DFT results

| formula | space group | method | result |
|---|---|---|---|
| Fe₂IrI₈ | Cm | r2SCAN+U+rVV10 | 3d-projected electron count per Fe site in the occupied bands 6.2; occupied Fe 3d band centre relative to the VBM -4.95 eV; 5d-projected electron count per Ir site in the occupied bands 7.8; occupied Ir 5d band centre relative to the VBM -2.34 eV; 5p-projected electron count per I site in the occupied bands 5.3; occupied I 5p band centre relative to the VBM -2.26 eV |
| Cs2NaAl3F12 | R-3m | r²SCAN | 5p-projected electron count per Cs site in the occupied bands 5.9; occupied Cs 5p band centre relative to the VBM -4.22 eV; 3p-projected electron count per Al site in the occupied bands 0.5; occupied Al 3p band centre relative to the VBM -3.54 eV; 2p-projected electron count per F site in the occupied bands 5.7; occupied F 2p band centre relative to the VBM -1.71 eV |
| BaAuZnSn₂ | I4̄m2 | r²SCAN | 5s-projected electron count per Sn site in the occupied bands 1.6; centroid of the occupied Sn 5s PDOS (E_F = 0) -7.45 eV; 5p-projected electron count per Sn site in the occupied bands 3.5; centroid of the occupied Sn 5p PDOS (E_F = 0) -2.69 eV |
| Cs₂YHg₃F₁₂ | R3̄m | r²SCAN | 2p-projected electron count per F site in the occupied bands 5.7; centroid of the occupied F 2p PDOS (E_F = 0) -2.54 eV |
| Cs2SnTe2Se | C2/m | r2SCAN+rVV10 | 5p-projected electron count per Cs site in the occupied bands 6.0; occupied Cs 5p band centre relative to the VBM -8.03 eV; 5s-projected electron count per Sn site in the occupied bands 1.3; occupied Sn 5s band centre relative to the VBM -7.50 eV; 5p-projected electron count per Sn site in the occupied bands 2.2; 5s-projected electron count per Te site in the occupied bands 1.8 |
| YAu₆In₂ | C2/m | r²SCAN | 4d-projected electron count per Y site in the occupied bands 2.3; centroid of the occupied Y 4d PDOS (E_F = 0) -3.38 eV; 5d-projected electron count per Au site in the occupied bands 9.7; centroid of the occupied Au 5d PDOS (E_F = 0) -4.81 eV; 5s-projected electron count per In site in the occupied bands 1.3; centroid of the occupied In 5s PDOS (E_F = 0) -5.99 eV |
| AgCoF₄ | P2₁/c | r2SCAN+U | 4d-projected electron count per Ag site in the occupied bands 9.8; occupied Ag 4d band centre relative to the VBM -1.10 eV; 3d-projected electron count per Co site in the occupied bands 6.7; occupied Co 3d band centre relative to the VBM -5.65 eV; 2p-projected electron count per F site in the occupied bands 5.7; occupied F 2p band centre relative to the VBM -4.24 eV |
| BaGeSe3 | P21/c | r2SCAN+rVV10 | 5p-projected electron count per Ba site in the occupied bands 6.0; occupied Ba 5p band centre relative to the VBM -12.36 eV; 4s-projected electron count per Ge site in the occupied bands 1.3; occupied Ge 4s band centre relative to the VBM -9.30 eV; 4p-projected electron count per Ge site in the occupied bands 2.3; 4p-projected electron count per Se site in the occupied bands 4.7 |
| Rb₂AuIBr₆ | P2₁/c | r2SCAN+rVV10 | 4p-projected electron count per Br site in the occupied bands 5.4; occupied Br 4p band centre relative to the VBM -1.74 eV |
| Pd4Cu3Ag2 | C2/m | r²SCAN | 4d-projected electron count per Pd site in the occupied bands 9.5; centroid of the occupied Pd 4d PDOS (E_F = 0) -2.30 eV; 3d-projected electron count per Cu site in the occupied bands 9.8; centroid of the occupied Cu 3d PDOS (E_F = 0) -2.08 eV; 4d-projected electron count per Ag site in the occupied bands 9.8; centroid of the occupied Ag 4d PDOS (E_F = 0) -4.53 eV |
| Y5ZrP6 | C2/m | r²SCAN | 4d-projected electron count per Y site in the occupied bands 2.0; 4d-projected electron count per Zr site in the occupied bands 2.8; 3p-projected electron count per P site in the occupied bands 4.0; centroid of the occupied P 3p PDOS (E_F = 0) -2.94 eV |
| Ba₄CaMn₂MoO₁₂ | R3m | r2SCAN+U | 5p-projected electron count per Ba site in the occupied bands 5.9; occupied Ba 5p band centre relative to the VBM -11.00 eV; 3d-projected electron count per Mn site in the occupied bands 4.8; occupied Mn 3d band centre relative to the VBM -3.45 eV; 4d-projected electron count per Mo site in the occupied bands 3.3; occupied Mo 4d band centre relative to the VBM -4.97 eV |
| Li₃Sc₃HfS₈ | R3̄m | r²SCAN | 3d-projected electron count per Sc site in the occupied bands 1.6; 5d-projected electron count per Hf site in the occupied bands 2.6; 3p-projected electron count per S site in the occupied bands 4.9; occupied S 3p band centre relative to the VBM -2.16 eV |
| Cs₂Np₂(PO₄)F₇ | P2₁/c | r2SCAN+U | 3p-projected electron count per P site in the occupied bands 1.0; occupied P 3p band centre relative to the VBM -5.26 eV; 2p-projected electron count per O site in the occupied bands 4.9; occupied O 2p band centre relative to the VBM -2.91 eV; 2p-projected electron count per F site in the occupied bands 5.5; occupied F 2p band centre relative to the VBM -3.58 eV |
| Zr₄NbC₄ | I4/m | r²SCAN | 4d-projected electron count per Zr site in the occupied bands 2.8; 4d-projected electron count per Nb site in the occupied bands 3.9; centroid of the occupied Nb 4d PDOS (E_F = 0) -2.62 eV; 2p-projected electron count per C site in the occupied bands 3.3; centroid of the occupied C 2p PDOS (E_F = 0) -3.08 eV |
| KHf4CN4 | R-3m | r²SCAN | 2p-projected electron count per N site in the occupied bands 4.2; centroid of the occupied N 2p PDOS (E_F = 0) -4.24 eV |